First-principles data

## CaPd2In (P63/mmc)
r2SCAN results
total spin moment per formula unit: 0.00 μB

## Mn2Fe3Ni7 (Fmmm, no. 69)
r2SCAN results
remark: another spin order may be lower
total spin moment per formula unit: 20.41 μB

## FePt5Ag2 (I4/mmm)
r2SCAN results
total spin moment per formula unit: 5.09 μB

## SiPH6Br (R3)
r²SCAN+D4 results
total spin moment per formula unit: 0.00 μB

## ScHf3N2 (P6_3/mmc, no. 194)
r2SCAN results
total spin moment per formula unit: 0.00 μB

## Y6CoAl2 (Imm2, no. 44)
r2SCAN results
total spin moment per formula unit: 2.99 μB

## MnNi3H (Pm-3m)
r2SCAN results
total spin moment per formula unit: 5.2 μB

## CaAg4MgO4 (P-1, no. 2)
r2SCAN results
remark: the magnetic order is undecided
total spin moment per formula unit: 0.00 μB

## Sr2CdZn3O6 (P1)
r2SCAN results
total spin moment per formula unit: 0.00 μB

## Ba4Ta2S9 (C2/c, no. 15)
r2SCAN results
total spin moment per formula unit: 0.00 μB

## MgCdSi (P1, no. 1)
r2SCAN results
total spin moment per formula unit: 0.00 μB

## MnPd6In (P4/mmm)
MS2 results
total spin moment per formula unit: 4.78 μB

## CaTa8C8 (Cmmm, no. 65)
r2SCAN results
total spin moment per formula unit: 0.00 μB

## Ba3Ge2Si2Te (I-42m, no. 121)
r²SCAN+rVV10 results
total spin moment per formula unit: 0.00 μB

## LaNiPdP2 (P4/nmm)
r2SCAN results
total spin moment per formula unit: 0.00 μB

## Li2SiO3 (Cmc2_1, no. 36)
r²SCAN+rVV10 results
total spin moment per formula unit: 0.00 μB

## Sr2TmTaO6 (P21/c)
r2SCAN results
remark: 4f moments left out
total spin moment per formula unit: 0.00 μB

## Pb2RuSnO6 (P4/mmm, no. 123)
r2SCAN results
remark: doubtful; another spin order may be lower
total spin moment per formula unit: 2.03 μB

## VSn3S8 (P3m1, no. 156)
rev-vdW-DF2 results
remark: another spin order may be lower
total spin moment per formula unit: 1.00 μB

## LiFe4PdO8 (C2/m, no. 12)
r²SCAN+U results
total spin moment per formula unit: 1.00 μB

## Rb3BAs2 (C2/c, no. 15)
r2SCAN results
total spin moment per formula unit: 0.00 μB

## NbHS2 (P6_3/mmc, no. 194)
r²SCAN+D4 results
total spin moment per formula unit: 0.00 μB

## Ba7CuFe8As16O44 (Pm, no. 6)
HSE06 results
remark: the magnetic order is undecided
total spin moment per formula unit: 1.00 μB

## SmPd2Zn2 (I4/mmm, no. 139)
PBEsol results
remark: another spin order may be lower
total spin moment per formula unit: 6.00 μB